First-principles data

Calculations on K2ReCl6 (space group P4/mnc) with r²SCAN+rVV10 yield an electron density-of-states effective mass of 2.9 m₀, a Nc at 300 K of 1.3e+20 cm⁻³, a spacing of the two lowest conduction bands in the spin channel of the CBM of 0.12 eV, a mh of 2.1 m₀, a mdh* of 3.0 m₀ and a NV (300 K) of 1.3e+20 cm⁻³.

Calculations on ReLiK2O4 (space group I-4) with DFT (r2SCAN) yield an electron density-of-states effective mass of 8.0 m₀, a Nc at 300 K of 5.7e+20 cm⁻³, an energy difference between the first and second conduction bands of 0.22 eV, a mh of 7.0 m₀, a mdh* of 16 m₀ and a NV (300 K) of 1.6e+21 cm⁻³.

Calculations on shannonite (Pb2O4C) with DFT (r2SCAN) yield an electron density-of-states effective mass of 4.0 m₀, a Nc at 300 K of 2e+20 cm⁻³, an energy difference between the first and second conduction bands of 0.00 eV, a mh of 3.9 m₀, a mdh* of 3.6 m₀ and a NV (300 K) of 1.7e+20 cm⁻³.

With DFT (r2SCAN), we obtain for Ca2SnO4 (space group Cmce) an electron density-of-states effective mass of 0.44 m₀, a Nc at 300 K of 7.3e+18 cm⁻³, an energy difference between the first and second conduction bands of 2.13 eV, a mh of 3.9 m₀, a mdh* of 12 m₀ and a NV (300 K) of 1e+21 cm⁻³.

Calculations on VMnAgCl6 (space group P-31c) with r²SCAN+U yield an electron density-of-states effective mass of 3.2 m₀, a Nc at 300 K of 1.4e+20 cm⁻³, a spacing of the two lowest conduction bands in the spin channel of the CBM of 0.00 eV, a ΔE from CBM to opposite-spin CBM of 1.32 eV, a mh of 1.5 m₀ and a mdh* of 1.5 m₀.

Calculations on CoTe2O5 (space group Pbcn) with r²SCAN+U yield an electron density-of-states effective mass of 1.3 m₀, a Nc at 300 K of 3.5e+19 cm⁻³, a spacing of the two lowest conduction bands in the spin channel of the CBM of 0.29 eV, a mh of 0.72 m₀, a mdh* of 0.79 m₀ and a NV (300 K) of 1.8e+19 cm⁻³.

With r²SCAN+rVV10, we obtain for Ba3Sb4 (space group Fdd2) an electron density-of-states effective mass of 0.49 m₀, a Nc at 300 K of 8.6e+18 cm⁻³, an energy difference between the first and second conduction bands of 0.04 eV, a mh of 1.5 m₀, a mdh* of 3.3 m₀ and a NV (300 K) of 1.5e+20 cm⁻³.

With DFT (r2SCAN), we obtain for Y4Zr3O12 (space group P1) an electron density-of-states effective mass of 2.8 m₀, a Nc at 300 K of 1.2e+20 cm⁻³, an energy difference between the first and second conduction bands of 0.20 eV, a mh of 7.6 m₀, a mdh* of 16 m₀ and a NV (300 K) of 1.5e+21 cm⁻³.